Calculated properties

1. Co1 Ge1 H2 Lu1 (space group P-6m2): PBEsol, harmonic ratio of upper to lower edge frequency of the lowest phonon band gap (PBEsol, 1 if no gap) 1.08, ZPE (PBEsol) 92.0 meV per atom, PBEsol vibrational entropy S_vib at 298 K 116.5 J/(mol K), vibrational heat capacity at 298 K from PBEsol harmonic phonon calculations 87.0 J/(mol K)
2. Ga3 Gd1 Ni1 Zn1 (space group Cmcm): PBEsol, harmonic ratio of upper to lower edge frequency of the lowest phonon band gap (PBEsol, 1 if no gap) 1, ZPE (PBEsol) 27.4 meV per atom, PBEsol vibrational entropy S_vib at 298 K 218.4 J/(mol K)
3. Ba1 N1 Nb1 O2 (space group P4mm): PBEsol, harmonic ratio of upper to lower edge frequency of the lowest phonon band gap (PBEsol, 1 if no gap) 1.06, ZPE (PBEsol) 58.2 meV per atom, PBEsol vibrational entropy S_vib at 298 K 117.0 J/(mol K)
4. Al2 Ba1 Te4 (space group I422), element: Ba: PBEsol, harmonic ratio of upper to lower edge frequency of the lowest phonon band gap (PBEsol, 1 if no gap) 1.79, ZPE (PBEsol) 26.1 meV per atom, PBEsol vibrational entropy S_vib at 298 K 295.4 J/(mol K), vibrational heat capacity at 298 K from PBEsol harmonic phonon calculations 165.2 J/(mol K), Ba-projected mean phonon frequency from PBEsol 74 cm^-1, PBEsol rms displacement of Ba along one axis at 298 K 0.135 angstrom
5. Ag2 Ba1 S2 (space group P-3m1), element: Ag: PBEsol, harmonic ratio of upper to lower edge frequency of the lowest phonon band gap (PBEsol, 1 if no gap) 1.37, ZPE (PBEsol) 24.2 meV per atom, PBEsol vibrational entropy S_vib at 298 K 209.5 J/(mol K), Ag-projected mean phonon frequency from PBEsol 67 cm^-1, PBEsol ⟨F⟩ of Ag 35 N/m, PBEsol rms displacement of Ag along one axis at 0 K 0.0512 angstrom
6. Ca1 F4 Lu2 O2 (space group P-3m1): PBEsol, harmonic ratio of upper to lower edge frequency of the lowest phonon band gap (PBEsol, 1 if no gap) 1, ZPE (PBEsol) 51.4 meV per atom, PBEsol vibrational entropy S_vib at 298 K 211.5 J/(mol K), vibrational heat capacity at 298 K from PBEsol harmonic phonon calculations 189.9 J/(mol K)
7. epsilon-TiH2 (space group I4/mmm), element: H: PBEsol, harmonic ratio of upper to lower edge frequency of the lowest phonon band gap (PBEsol, 1 if no gap) 3.15, ZPE (PBEsol) 171.4 meV per atom, PBEsol vibrational entropy S_vib at 298 K 26.4 J/(mol K), vibrational heat capacity at 298 K from PBEsol harmonic phonon calculations 26.7 J/(mol K), H-projected mean phonon frequency from PBEsol 1261 cm^-1, PBEsol rms displacement of H along one axis at 298 K 0.132 angstrom [experimental value: standard entropy = 29.7 J/(mol K) (298.15 K), heat capacity = 30.3 J/(mol K) (298.15 K)]
8. Al1 Ba2 O6 Sb1 (space group Fm-3m): PBEsol, harmonic ratio of upper to lower edge frequency of the lowest phonon band gap (PBEsol, 1 if no gap) 1.05, ZPE (PBEsol) 59.1 meV per atom, PBEsol vibrational entropy S_vib at 298 K 208 J/(mol K), octahedral tilt mode frequency (PBEsol, negative if imaginary) 170 cm^-1
9. Cr1 O4 Rb2 (space group C2/m): PBEsol, harmonic ratio of upper to lower edge frequency of the lowest phonon band gap (PBEsol, 1 if no gap) 1.99, ZPE (PBEsol) 59.1 meV per atom, PBEsol vibrational entropy S_vib at 298 K 208.6 J/(mol K), vibrational heat capacity at 298 K from PBEsol harmonic phonon calculations 137.9 J/(mol K) [experimental value: Cr1 O4 Rb2 (orthorhombic, Pnma): standard entropy = 218 J/(mol K) (298 K)]
10. elpasolite Cs2NaLuCl6 (space group Fm-3m): PBEsol, harmonic ratio of upper to lower edge frequency of the lowest phonon band gap (PBEsol, 1 if no gap) 1.19, ZPE (PBEsol) 21.3 meV per atom, PBEsol vibrational entropy S_vib at 298 K 467 J/(mol K), vibrational heat capacity at 298 K from PBEsol harmonic phonon calculations 240 J/(mol K), octahedral tilt mode frequency (PBEsol, negative if imaginary) 13 cm^-1
11. Co1 Cs1 H5 Rb1 (space group P21/m): PBEsol, harmonic ratio of upper to lower edge frequency of the lowest phonon band gap (PBEsol, 1 if no gap) 1.08, ZPE (PBEsol) 124.4 meV per atom, PBEsol vibrational entropy S_vib at 298 K 159.2 J/(mol K)
12. Cr2UO6 (space group P-31m): PBEsol, harmonic ratio of upper to lower edge frequency of the lowest phonon band gap (PBEsol, 1 if no gap) 1, ZPE (PBEsol) 66.2 meV per atom, PBEsol vibrational entropy S_vib at 298 K 160.2 J/(mol K), vibrational heat capacity at 298 K from PBEsol harmonic phonon calculations 172.8 J/(mol K)
13. Bi1 K1 O6 Sr3 (space group R-3c), element: Sr: PBEsol, harmonic ratio of upper to lower edge frequency of the lowest phonon band gap (PBEsol, 1 if no gap) 1.03, ZPE (PBEsol) 46.4 meV per atom, PBEsol vibrational entropy S_vib at 298 K 294 J/(mol K), Sr-projected mean phonon frequency from PBEsol 126 cm^-1, PBEsol ⟨F⟩ of Sr 96 N/m, PBEsol rms displacement of Sr along one axis at 0 K 0.0422 angstrom
14. Au1 Sc1 Si1 (space group P63mc), element: Au: PBEsol, harmonic ratio of upper to lower edge frequency of the lowest phonon band gap (PBEsol, 1 if no gap) 1.29, ZPE (PBEsol) 35.9 meV per atom, PBEsol vibrational entropy S_vib at 298 K 95.4 J/(mol K), Au-projected mean phonon frequency from PBEsol 90 cm^-1, PBEsol ⟨F⟩ of Au 121 N/m, PBEsol rms displacement of Au along one axis at 0 K 0.0331 angstrom
15. BaCa2As2 (space group P-3m1): PBEsol, harmonic ratio of upper to lower edge frequency of the lowest phonon band gap (PBEsol, 1 if no gap) 1, ZPE (PBEsol) 24.5 meV per atom, PBEsol vibrational entropy S_vib at 298 K 197.0 J/(mol K), vibrational heat capacity at 298 K from PBEsol harmonic phonon calculations 120.0 J/(mol K)
16. Te1 Ti1 (space group P-6m2), element: Te: PBEsol, harmonic ratio of upper to lower edge frequency of the lowest phonon band gap (PBEsol, 1 if no gap) 1.24, ZPE (PBEsol) 34.0 meV per atom, PBEsol vibrational entropy S_vib at 298 K 62.0 J/(mol K), Te-projected mean phonon frequency from PBEsol 140 cm^-1, PBEsol ⟨F⟩ of Te 167 N/m, PBEsol rms displacement of Te along one axis at 0 K 0.0328 angstrom
17. Rh1 Ru1 Sb2 (space group P21/c), element: Sb: PBEsol, harmonic ratio of upper to lower edge frequency of the lowest phonon band gap (PBEsol, 1 if no gap) 1, ZPE (PBEsol) 29.9 meV per atom, PBEsol vibrational entropy S_vib at 298 K 134.4 J/(mol K), Sb-projected mean phonon frequency from PBEsol 156 cm^-1, PBEsol ⟨F⟩ of Sb 195 N/m, PBEsol rms displacement of Sb along one axis at 0 K 0.0321 angstrom
18. Li1 O4 Si1 Sm1 (space group I-4): PBEsol, harmonic ratio of upper to lower edge frequency of the lowest phonon band gap (PBEsol, 1 if no gap) 1.08, ZPE (PBEsol) 81.9 meV per atom, PBEsol vibrational entropy S_vib at 298 K 115.5 J/(mol K)
19. Er1 In2 Pm1 Te4 (space group R-3m): PBEsol, harmonic ratio of upper to lower edge frequency of the lowest phonon band gap (PBEsol, 1 if no gap) 1, ZPE (PBEsol) 15.7 meV per atom, PBEsol vibrational entropy S_vib at 298 K 393.6 J/(mol K), vibrational heat capacity at 298 K from PBEsol harmonic phonon calculations 196.8 J/(mol K)
20. Ba1 Li2 Na2 Te3 (space group P4mm), element: Ba: PBEsol, harmonic ratio of upper to lower edge frequency of the lowest phonon band gap (PBEsol, 1 if no gap) 1.03, ZPE (PBEsol) 27.6 meV per atom, PBEsol vibrational entropy S_vib at 298 K 322.4 J/(mol K), Ba-projected mean phonon frequency from PBEsol 52 cm^-1, PBEsol ⟨F⟩ of Ba 26 N/m, PBEsol rms displacement of Ba along one axis at 0 K 0.0518 angstrom
21. B1 Li3 O3 (space group R3m): PBEsol, harmonic ratio of upper to lower edge frequency of the lowest phonon band gap (PBEsol, 1 if no gap) 1.03, ZPE (PBEsol) 93.4 meV per atom, PBEsol vibrational entropy S_vib at 298 K 95.2 J/(mol K)
22. ThTl3 (space group Pm-3m): PBEsol, harmonic ratio of upper to lower edge frequency of the lowest phonon band gap (PBEsol, 1 if no gap) 1, ZPE (PBEsol) 13.4 meV per atom, PBEsol vibrational entropy S_vib at 298 K 211.2 J/(mol K), vibrational heat capacity at 298 K from PBEsol harmonic phonon calculations 98.8 J/(mol K)
23. Rb2Ni3O4 (space group R-3m), element: Ni: PBEsol, harmonic ratio of upper to lower edge frequency of the lowest phonon band gap (PBEsol, 1 if no gap) 1.03, ZPE (PBEsol) 56.1 meV per atom, PBEsol vibrational entropy S_vib at 298 K 227.7 J/(mol K), vibrational heat capacity at 298 K from PBEsol harmonic phonon calculations 181.8 J/(mol K), Ni-projected mean phonon frequency from PBEsol 276 cm^-1, PBEsol rms displacement of Ni along one axis at 298 K 0.097 angstrom
24. Ba3BiN (space group R3m), element: Ba: PBEsol, harmonic ratio of upper to lower edge frequency of the lowest phonon band gap (PBEsol, 1 if no gap) 1.3, ZPE (PBEsol) 20.6 meV per atom, PBEsol vibrational entropy S_vib at 298 K 245.0 J/(mol K), Ba-projected mean phonon frequency from PBEsol 72 cm^-1, PBEsol ⟨F⟩ of Ba 55 N/m, PBEsol rms displacement of Ba along one axis at 0 K 0.048 angstrom
25. ErMgF5 (space group Immm): PBEsol, harmonic ratio of upper to lower edge frequency of the lowest phonon band gap (PBEsol, 1 if no gap) 1, ZPE (PBEsol) 52.4 meV per atom, PBEsol vibrational entropy S_vib at 298 K 152.6 J/(mol K)
26. Ir1 S1 Sb1 (space group Pca21), element: Sb: PBEsol, harmonic ratio of upper to lower edge frequency of the lowest phonon band gap (PBEsol, 1 if no gap) 1.1, ZPE (PBEsol) 39.8 meV per atom, PBEsol vibrational entropy S_vib at 298 K 84.3 J/(mol K), Sb-projected mean phonon frequency from PBEsol 174 cm^-1, PBEsol ⟨F⟩ of Sb 243 N/m, PBEsol rms displacement of Sb along one axis at 0 K 0.0303 angstrom
27. La1 Na1 S2 (space group P-3m1): PBEsol, harmonic ratio of upper to lower edge frequency of the lowest phonon band gap (PBEsol, 1 if no gap) 1, ZPE (PBEsol) 29.6 meV per atom, PBEsol vibrational entropy S_vib at 298 K 138.0 J/(mol K)
28. Na3 O4 V1 (space group Pmn21): PBEsol, harmonic ratio of upper to lower edge frequency of the lowest phonon band gap (PBEsol, 1 if no gap) 1.2, ZPE (PBEsol) 61.3 meV per atom, PBEsol vibrational entropy S_vib at 298 K 184.0 J/(mol K), vibrational heat capacity at 298 K from PBEsol harmonic phonon calculations 157.6 J/(mol K) [experimental value: Na3 O4 V1 (cubic): standard entropy = 190 J/(mol K) (298 K); Na3 O4 V1 (phase not stated): heat capacity = 172.5 J/(mol K) (298 K)]
29. Ge1 O4 Th1 (space group I41/amd), element: Th: PBEsol, harmonic ratio of upper to lower edge frequency of the lowest phonon band gap (PBEsol, 1 if no gap) 1.29, ZPE (PBEsol) 64.6 meV per atom, PBEsol vibrational entropy S_vib at 298 K 127.8 J/(mol K), vibrational heat capacity at 298 K from PBEsol harmonic phonon calculations 115.8 J/(mol K), Th-projected mean phonon frequency from PBEsol 130 cm^-1, PBEsol rms displacement of Th along one axis at 298 K 0.063 angstrom
30. Au1 H1 Pd3 (space group Pm-3m): PBEsol, harmonic ratio of upper to lower edge frequency of the lowest phonon band gap (PBEsol, 1 if no gap) 1.25, ZPE (PBEsol) 35.7 meV per atom, PBEsol vibrational entropy S_vib at 298 K 165.5 J/(mol K), vibrational heat capacity at 298 K from PBEsol harmonic phonon calculations 113.5 J/(mol K)
31. I2 In1 K1 (space group R-3m), element: K: PBEsol, harmonic ratio of upper to lower edge frequency of the lowest phonon band gap (PBEsol, 1 if no gap) 1, ZPE (PBEsol) 11.6 meV per atom, PBEsol vibrational entropy S_vib at 298 K 231.6 J/(mol K), vibrational heat capacity at 298 K from PBEsol harmonic phonon calculations 98.8 J/(mol K), K-projected mean phonon frequency from PBEsol 97 cm^-1, PBEsol rms displacement of K along one axis at 298 K 0.200 angstrom
32. ThScIn2Sn4 (space group P4/mmm), element: Sc: PBEsol, harmonic ratio of upper to lower edge frequency of the lowest phonon band gap (PBEsol, 1 if no gap) 1, ZPE (PBEsol) 18.1 meV per atom, PBEsol vibrational entropy S_vib at 298 K 368.0 J/(mol K), vibrational heat capacity at 298 K from PBEsol harmonic phonon calculations 195.2 J/(mol K), Sc-projected mean phonon frequency from PBEsol 119 cm^-1, PBEsol rms displacement of Sc along one axis at 298 K 0.144 angstrom